TiNb₃ (P4/nmm, no. 129) | HSE | E_f 0.05 eV atom⁻¹
Ga₂Ge₂Se₅ (Pna2₁, no. 33) | r²SCAN | E_f -0.47 eV atom⁻¹